PbFCl-type SrFBr was studied in PBE, where its conventional cell volume (6 atoms) equals 136.2 Å³.
RbScI$_4$O$_{12}$ in C2 was studied in r²SCAN, where its conventional cell volume equals 606.8 Å³ and its number of formula units Z equals 2.